First-principles data

Calculations on a fluorine-for-oxygen substitution next to an interstitial fluorine atom in monoclinic ZrO2 (space group P21/c, no. 14) with HSE06 (remark: F_O–F_i(+2) can rearrange into a lower defect; F_O–F_i can rearrange into a lower defect) yield a transition level above valence band (+2/+1) of 0.42 eV and a transition level below conduction band (+2/+1) of 4.79 eV.
With r2SCAN+rVV10, we obtain for Y8Ge3BiTe4 (space group R-3m) an elastic constant (C11) of 123 GPa, an elastic constant (C12) of 33.1 GPa, an elastic constant (C13) of 43.3 GPa, an elastic constant (C33) of 107 GPa, an elastic constant (C44) of 53.8 GPa and an elastic constant (C14) of -16.7 GPa.
Calculations on Au1 Ba1 F6 (space group C2/m, no. 12) with r2SCAN yield a volume of 17.2 Å³/atom.
Calculations on Ti2Pt2PbSi (space group R3m) with PBEsol (remark: doubtful) yield a static dielectric constant of 26.8.
With r2SCAN shifted to the HSE06 gap, we obtain for Ba3 Cr1 O6 (space group Cmc21, no. 36) a refractive index at 589 nm (along a) of 2.63, a refractive index at 589 nm (along b) of 2.36 and a refractive index at 589 nm (along c) of 2.81.
With optB88-vdW, we obtain for 2H-NbSe2(0001) a surface energy of 0.23 J/m2.
With r2SCAN with spin–orbit coupling, we obtain for Ca3Sn2S7 (space group Ima2) a valence spin splitting of 1 meV and a conduction spin splitting of 5 meV.
Calculations on Ba2 H2 Se1 (space group I4/mmm, no. 139) ((100) in-plane biaxial strain of +0.5%) with HSE06 yield a volume of 24.4 Å³/atom.
Calculations on amorphous H31B27C23N19 at 2.721 g/cm³ with r2SCAN (remark: a learned potential made the glass) yield a static dielectric constant of 7.584.
Calculations on CaTiPt2Sn (space group I-4m2) with r2SCAN+SOC yield a density of states within about 0.2 eV of the Fermi level of 0.699 states/eV per atom.
With r2SCAN, we obtain for Bi1 P2 Zr5 (space group I4/mcm, no. 140) a unscreened plasma energy of free electrons of 2.40 eV, a least unscreened plasma energy over polarisations of 2.16 eV, a lowest plasmon of 18.00 eV, a plasmonic quality −ε1/ε2 at 633 nm of 0.06, a sunlight absorbed by an opaque piece of 45 % and a daylight through a 10 nm film of 30 %.
With r2SCAN, we obtain for CuInGeS4 (space group I-4) a mean on site force constant (Cu) of 61 N/m, a mean on site force constant (In) of 154 N/m, a mean on site force constant (Ge) of 251 N/m and a mean on site force constant (S) of 146 N/m.
With r2SCAN, we obtain for Eu(OH)2Cl (space group P21/m) a nearest neighbours (O–H) of 0.97 Å, a nearest neighbours (Eu–O) of 2.37 Å and a nearest neighbours (H–Cl) of 2.51 Å.
Calculations on an antimony-for-tin substitution in chalcopyrite CdSnP2 (space group I-42d, no. 122) (under the most favorable growth conditions for the defect) with r2SCAN+rVV10 with HSE06 band edges yield a formation energy with Fermi level in mid gap of 0.87 eV.
Calculations on La2 Ni5 Pt5 (space group Pmmm, no. 47) with r2SCAN yield a magnetic moment of 0.28 μB/atom.
With HSE06, we obtain for interstitial chlorine diffusion in garnet Y3Al5O12 (space group Ia-3d, no. 230) (1+ charge state) a migration barrier (in all three dimensions) of 1.22 eV.
With r2SCAN, we obtain for In4 Mg4 Sr1 (space group P42/nmc, no. 137) a unscreened plasma energy of free electrons of 3.50 eV, a least unscreened plasma energy over polarisations of 1.68 eV, a lowest plasmon of 10.80 eV, a plasmonic quality −ε1/ε2 at 633 nm of 0.58, a sunlight absorbed by an opaque piece of 28 % and a daylight through a 10 nm film of 17 %.
With r2SCAN, we obtain for LiBSe2 (space group I-42d) a formation energy of -0.68 eV/atom.
Calculations on Cs2 F6 V1 (space group Cmcm, no. 63) with r2SCAN+U yield an isochoric specific heat at 298 K of 0.452 J/(g K).
With PBEsol, we obtain for a lead-for-indium substitution in In1 Ni4 Pd1 (space group F-43m, no. 216) (site fraction 1/4) (remark: doubtful) a substitution energy of 1.10 eV.
Calculations on Bi1 Mo1 O4 (space group C2/c, no. 15) with r2SCAN yield a magnetic moment of 0.15 μB/atom.
With r2SCAN with HSE06 band edges, we obtain for a niobium-for-molybdenum substitution in tetragonal SrMoO4 (remark: further charges may be stable) a zero phonon line (electron capture at charge 0) of 3.52 eV, a relaxation energy (electron capture at charge 0) of 1.06 eV, a mean phonon energy (electron capture at charge 0) of 58 meV, a lower bound on the Huang Rhys factor (electron capture at charge 0) of 18.2, a classical barrier to nonradiative capture (electron capture at charge 0) of 1.42 eV and an emission peak if radiative (electron capture at charge 0) of 2.45 eV.
Calculations on Li1 Nd2 O3 (space group Immm, no. 71) with r2SCAN yield a volume of 13.4 Å³/atom.
With r2SCAN, with independent particles, we obtain for Ba1 Bi1 La1 (space group I4/mmm, no. 139) a film's extinction coefficient k at 365 nm of 2.02 and a film's refractive index n at 365 nm of 2.57.